Computed values

Compound, Space group, Theory, Result
CdHg₂Te₅Zn₂, "R3m, #160", Stillinger-Weber (force field), unit cell volume (hexagonal axes) 944.0 Å³; number of atoms in the cell 30
AgBaF₅, "P1̄, #2", DFT (r2SCAN), unit cell volume (Z = 2) 213.2 Å³
SrAlS2F, P4/mmm, DFT (PBEsol), unit cell volume (Z = 1) 87.31 Å³
Al₂InN₃, "Cmc2₁, #36", r2SCAN+rVV10, unit cell volume (Z = 4) 283.4 Å³
As₄SiSnZn₂, "I4̄2m, #121", DFT (PBEsol), unit cell volume 369.0 Å³; number of formula units Z 2; volume per atom 23.06 Å³
CaO, -, rev-vdW-DF2, unit cell volume (Z = 4) 112.0 Å³; volume per atom 14.00 Å³
L12 AuNi₃, -, AM05, unit cell volume (Z = 1) 47.99 Å³; volume per atom 12.00 Å³
Ag2Be3O4, R-3m, DFT (r2SCAN), unit cell volume (hexagonal axes) 533.0 Å³; number of atoms in the cell 54